{"compound": "Al₂SiZr", "space_group": "Cmcm", "method": "r²SCAN", "energy above hull [meV/atom]": 70, "cohesive energy [eV/atom]": 4.83, "states at Fermi level [per eV per atom]": 0.27, "unenhanced Sommerfeld coefficient [mJ/(mol K²)]": 2.56, "density [g/cm³]": 4.32}
{"compound": "Au₅In₂Sb₂", "space_group": "P-3m1", "method": "r²SCAN", "energy above hull [meV/atom]": 60, "cohesive energy [eV/atom]": 3.09, "states at Fermi level [per eV per atom]": 0.38, "unenhanced Sommerfeld coefficient [mJ/(mol K²)]": 8.10, "density [g/cm³]": 11.89, "formation energy with spin-orbit coupling [eV/atom]": -0.084}
{"compound": "HfSe₂", "space_group": "R-3m", "method": "r2SCAN+rVV10", "vibrational entropy (50 K) [J/(mol K)]": 15.9, "vibrational entropy (100 K) [J/(mol K)]": 43.8, "vibrational entropy (200 K) [J/(mol K)]": 86.7, "vibrational entropy (298 K) [J/(mol K)]": 114.6, "vibrational entropy (600 K) [J/(mol K)]": 165.6, "vibrational entropy (1000 K) [J/(mol K)]": 203.7}
{"compound": "AuInPd₄", "space_group": "C2/m", "system": "under an applied pressure of 9 GPa", "method": "PBEsol+DMFT", "electronic heat capacity coefficient γ [mJ/(mol K²)]": 4.500}
{"compound": "C₂CaO₄", "space_group": "Pmna", "method": "r²SCAN", "isochoric heat capacity (50 K) [J/(mol K)]": 21.7, "isochoric heat capacity (100 K) [J/(mol K)]": 51.1, "isochoric heat capacity (200 K) [J/(mol K)]": 86.1, "isochoric heat capacity (298 K) [J/(mol K)]": 106.4, "isochoric heat capacity (600 K) [J/(mol K)]": 140.7, "isochoric heat capacity (1000 K) [J/(mol K)]": 158.9}
{"compound": "CTi₃(010) surface", "space_group": "Immm", "system": "thickness t = 12.5 Å", "method": "PBEsol+DMFT", "electronic heat capacity coefficient γ [mJ/(mol K²)]": 10.124}
{"compound": "NiMoO4", "space_group": "Cmcm", "method": "r2SCAN+U", "vibrational entropy (50 K) [J/(mol K)]": 6.6, "vibrational entropy (100 K) [J/(mol K)]": 27.6, "vibrational entropy (200 K) [J/(mol K)]": 75.6, "vibrational entropy (298 K) [J/(mol K)]": 115.8, "vibrational entropy (600 K) [J/(mol K)]": 202.8, "vibrational entropy (1000 K) [J/(mol K)]": 274.8, "observed": "NiMoO4 (C2/m): standard entropy = 117.6 J/(mol K)"}
{"compound": "CuTe₈Zr₄", "space_group": "F-43m", "method": "r2SCAN+rVV10", "energy above hull [meV/atom]": 39, "cohesive energy [eV/atom]": 4.64, "states at Fermi level [per eV per atom]": 0.35, "unenhanced Sommerfeld coefficient [mJ/(mol K²)]": 10.7, "density [g/cm³]": 6.21, "formation energy with spin-orbit coupling [eV/atom]": -0.930}
{"compound": "Au₄La₂SbSn", "space_group": "P-3m1", "method": "r²SCAN", "energy above hull [meV/atom]": 21, "cohesive energy [eV/atom]": 4.24, "states at Fermi level [per eV per atom]": 0.36, "unenhanced Sommerfeld coefficient [mJ/(mol K²)]": 6.80, "density [g/cm³]": 11.2, "formation energy with spin-orbit coupling [eV/atom]": -0.825}
{"compound": "AlCo₂SbTa₂", "space_group": "I-42d", "method": "r²SCAN", "isochoric heat capacity (50 K) [J/(mol K)]": 27.0, "isochoric heat capacity (100 K) [J/(mol K)]": 75.6, "isochoric heat capacity (200 K) [J/(mol K)]": 121.8, "isochoric heat capacity (298 K) [J/(mol K)]": 135.6, "isochoric heat capacity (600 K) [J/(mol K)]": 145.8, "isochoric heat capacity (1000 K) [J/(mol K)]": 148.2}
{"compound": "Heusler Cu₂InTi", "space_group": "Fm-3m", "method": "r²SCAN", "vibrational entropy (50 K) [J/(mol K)]": 14.8, "vibrational entropy (100 K) [J/(mol K)]": 48.8, "vibrational entropy (200 K) [J/(mol K)]": 104.4, "vibrational entropy (298 K) [J/(mol K)]": 141.2, "vibrational entropy (600 K) [J/(mol K)]": 209.2, "vibrational entropy (1000 K) [J/(mol K)]": 259.6}
{"compound": "VMoZn4", "space_group": "F-43m", "method": "r²SCAN", "energy above hull [meV/atom]": 46, "cohesive energy [eV/atom]": 2.75, "states at Fermi level [per eV per atom]": 0.38, "unenhanced Sommerfeld coefficient [mJ/(mol K²)]": 5.34, "density [g/cm³]": 8.14}
{"compound": "AgCaGa₆", "space_group": "P4/mmm", "method": "r²SCAN", "energy above hull [meV/atom]": 20, "cohesive energy [eV/atom]": 2.99, "states at Fermi level [per eV per atom]": 0.26, "unenhanced Sommerfeld coefficient [mJ/(mol K²)]": 4.96, "density [g/cm³]": 5.98}
{"compound": "NbFeBC", "space_group": "P4/nmm", "method": "PBEsol+DMFT", "electronic heat capacity coefficient γ [mJ/(mol K²)]": 17.068}
{"compound": "CeSe2S", "space_group": "P21/m", "method": "r2SCAN+rVV10", "vibrational entropy (50 K) [J/(mol K)]": 23.2, "vibrational entropy (100 K) [J/(mol K)]": 59.6, "vibrational entropy (200 K) [J/(mol K)]": 114.8, "vibrational entropy (298 K) [J/(mol K)]": 151.6, "vibrational entropy (600 K) [J/(mol K)]": 219.2, "vibrational entropy (1000 K) [J/(mol K)]": 269.6}
{"compound": "Au₉BaZn₃", "space_group": "C2/m", "method": "r²SCAN", "energy above hull [meV/atom]": 33, "cohesive energy [eV/atom]": 3.18, "states at Fermi level [per eV per atom]": 0.28, "unenhanced Sommerfeld coefficient [mJ/(mol K²)]": 8.6, "density [g/cm³]": 14.43, "formation energy with spin-orbit coupling [eV/atom]": -0.313}